DFT results

* CsRb2PbBr5 (space group Immm): r2SCAN+rVV10 hole effective mass along the a axis 0.21 m_e, hole mass along the b-axis 1.9 m_e
* Fr2P2S6 (space group Immm): r2SCAN+rVV10 VB1–VB2 splitting 0.10 eV
* CuSbOSe (space group Pmc21): DFT (r2SCAN) electron DOS mass mde 0.61 m_e, Nc at 300 K 1.2e+19 cm⁻³, energy difference between the first and second conduction bands 0.12 eV, hole effective mass 1.5 m_e, density-of-states mass md* for holes 1.4 m_e, valence band effective density of states Nv at 300 K 4.1e+19 cm⁻³
* monoclinic metaboric acid (HBO2): a symmetry test for piezoelectricity maximum piezoelectric energy-harvesting FOM (e31,f)²/(ε_0ε_r) 0.0 GPa, hydrostatic piezoelectric coefficient dh 0.0 pC/N, maximum shear-mode piezoelectric charge coefficient 0.0 pC/N, max. thickness-shear k² 0.0 %
* silicon-nitrogen glass (56 at.% Si and 44 at.% N, 2.637 g/cm3): r2SCAN+rVV10 (remark: a learned potential made the glass) mean Born effective charge of nitrogen -2.88 e, mean Born effective charge of silicon 2.26 e
* Co2PdPtSi2 (space group P4mm): DFT (r2SCAN) single-crystal elastic constant C11 283 GPa, single-crystal elastic constant C12 166 GPa, single-crystal elastic constant C13 182 GPa, single-crystal elastic constant C44 64.6 GPa
* AsS2 (space group P-1): r2SCAN with spin–orbit coupling intrinsic carrier density at 900 K 1e+16 cm⁻³
* AgPtBr2F4 (space group C2/m): DFT (r2SCAN) EFG tensor eigenvalue Vzz for Ag 5.60 ×10²¹ V/m², ηQ(Ag) 0.13, EFG tensor eigenvalue Vzz for Br -34.5 ×10²¹ V/m², ηQ(Br) 0.80, abs(CQ) for Br 258 MHz, max. NQR freq. (Br) 142 MHz